Simulation summary

Crystal, Space group, Method, Result
PtMgCa2O6, "P2_1/c, No. 14", DFT-r2SCAN, Mg NQCC (absolute value) 1.71 MHz; Mg NQR frequency ν_NQR (highest line) 0.489 MHz
AlGa2Zn8, "C2/m, No. 12", DFT-r2SCAN, ΔE_f 0.05 eV/atom